Computed values

formula	symmetry	theory	result
Rb₂CuAuI₆	I4/mmm, no. 139	DFT-HSE06	unit cell volume (20 atoms) 835.1 Å³; volume per atom 41.76 Å³
rhombohedral Sb	R-3m	DFT-r2SCAN	unit cell volume (hexagonal axes) 189.0 Å³; number of atoms in the cell 6; volume per atom 31.49 Å³
KIrAu3C6N6	P312	vdW-DF2	unit cell volume 335.4 Å³; number of atoms in the cell 17
NiPt₂Al₂	P4/m, no. 83	DFT-r2SCAN	unit cell volume 135.9 Å³; number of formula units Z 2; volume per atom 13.59 Å³
TaMo3BeB3	Amm2	DFT-r2SCAN	unit cell volume 172.5 Å³; number of formula units Z 2
RuMoCl₆	C2, no. 5	r2SCAN+U+rVV10	unit cell volume 375.4 Å³; number of formula units Z 2
LiAl3	I4/mmm	DFT-r2SCAN	unit cell volume (Z = 4) 256.3 Å³; volume per atom 16.02 Å³
Ir8Rh	I4/mmm	DFT-PBEsol	unit cell volume (Z = 2) 251.7 Å³